Task: estimate the DFT (r2SCAN) result for a (21-31)-oriented surface of Ta6Nb in R-3 (remark: on (21−31), with the saddle 0.41 eV below the gas).
Answer: r2SCAN activation energy for NH3 dissociation from the gas phase 0.00 eV